In₂Ge₃Br₈ in C2/m, no. 12 by r²SCAN+rVV10 → E above hull 175 meV/atom, E_coh per atom 2.83 eV/atom, ρ_calc 4.23 g/cc
Fr2RaI4 in C2/m by r²SCAN+rVV10 → E above hull 55 meV/atom, ρ_calc 5.26 g/cc, E_form (SOC) -1.812 eV/atom
InWO₄Cl in C2/m, no. 12 by DFT-r2SCAN → E above hull 13 meV/atom, E_coh per atom 5.31 eV/atom, ρ_calc 4.89 g/cc, E_form (SOC) -2.012 eV/atom
Ag₂BiPuSe₄ (silver bismuth plutonium selenide) in P2/m, no. 10 by DFT-r2SCAN → E above hull 24 meV/atom, E_coh per atom 3.44 eV/atom, ρ_calc 8.20 g/cc, E_form (SOC) -0.725 eV/atom
LiTlPuCl5 in C2/c by r²SCAN+U → E above hull 47 meV/atom, ρ_calc 4.25 g/cc
Li₂AgNiF₆ (lithium silver nickel fluoride) in P1, no. 1 by r²SCAN+U → E above hull 40 meV/atom, ρ_calc 4.37 g/cc
EuInBr₃ (europium indium bromide) in Cmcm, no. 63 by r²SCAN+rVV10 → E above hull 42 meV/atom, E_coh per atom 3.56 eV/atom, ρ_calc 4.98 g/cc
BeSnF₄ (beryllium tin fluoride) in P2₁/m, no. 11 by r²SCAN+rVV10 → E above hull 10 meV/atom, E_coh per atom 4.79 eV/atom, ρ_calc 4.07 g/cc, E_form (SOC) -2.970 eV/atom
BaNiIO₆ in P312, no. 149 by DFT-r2SCAN → E above hull 0.0 meV/atom, E_coh per atom 4.08 eV/atom, ρ_calc 5.29 g/cc, E_form (SOC) -1.292 eV/atom
C₉H₁₀NO₉Tb in P1̄, no. 2 by r²SCAN+rVV10 (remark: 4f levels left out) → E above hull 116 meV/atom, ρ_calc 2.45 g/cc
Cs₂PoS₂ in Cmc2₁, no. 36 by r²SCAN+rVV10 → E above hull 0.0 meV/atom, E_coh per atom 3.04 eV/atom, ρ_calc 5.08 g/cc, E_form (SOC) -0.996 eV/atom
Sr₂CoPdO₅ (strontium cobalt palladium oxide) in Cmc2₁, no. 36 by r²SCAN+U → E above hull 94 meV/atom, ρ_calc 5.98 g/cc
C₁₉H₁₆ClRh in C2, no. 5 by r²SCAN+rVV10 → E above hull 174 meV/atom, E_coh per atom 5.16 eV/atom, ρ_calc 1.72 g/cc
BeSiAsP in Cc, no. 9 by DFT-r2SCAN → E above hull 4 meV/atom, E_coh per atom 4.05 eV/atom, ρ_calc 3.34 g/cc
Pr₃NdZr₄O₁₄ (praseodymium neodymium zirconium oxide) in R3̄m, no. 166 by DFT-r2SCAN (remark: 4f levels left out) → E above hull 0.0 meV/atom, ρ_calc 6.18 g/cc
Cu₄O(PO₄)₂ in Pnma, no. 62 by DFT-r2SCAN → E above hull 7 meV/atom, E_coh per atom 4.74 eV/atom, ρ_calc 4.49 g/cc
LiCr₂F₆ (lithium chromium fluoride) in Pc, no. 7 by r²SCAN+U → E above hull 6 meV/atom, ρ_calc 3.67 g/cc
InCrF₃ (indium chromium fluoride) in C2/m, no. 12 by r²SCAN+U+rVV10 → E above hull 174 meV/atom, ρ_calc 4.85 g/cc
CsSbBr₄ in P2₁/c, no. 14 by r²SCAN+rVV10 → E above hull 36 meV/atom, E_coh per atom 2.74 eV/atom, ρ_calc 4.26 g/cc, E_form (SOC) -1.154 eV/atom
C₁₁H₁₉N₃O₆ in P1̄, no. 2 by r²SCAN+rVV10 → E above hull 133 meV/atom, E_coh per atom 4.58 eV/atom, ρ_calc 1.50 g/cc
LaAgW₂O₈ (lanthanum silver tungsten oxide) in P1̄, no. 2 by DFT-r2SCAN → E above hull 33 meV/atom, E_coh per atom 6.22 eV/atom, ρ_calc 7.44 g/cc, E_form (SOC) -2.420 eV/atom
Li2CdNpF8 in I-4 by r²SCAN+U → E above hull 8 meV/atom, ρ_calc 5.84 g/cc
C4H4CoN2O6V2 in C2/c by r²SCAN+rVV10 → E above hull 150 meV/atom, E_coh per atom 5.38 eV/atom, ρ_calc 2.77 g/cc
AlAsO₄ in I4̄, no. 82 by DFT-r2SCAN → E above hull 13 meV/atom, E_coh per atom 5.13 eV/atom, ρ_calc 2.82 g/cc [observed: AlAsO4 (trigonal, P3121): density = 3.36 g/cm³ (293 K, X-ray density)]